DFT results

When v_Bi[0] in BiMgSe2I (C2/m) (μ_Bi at the Bi-rich limit) is calculated with r²SCAN, the E_form is 3.0 eV.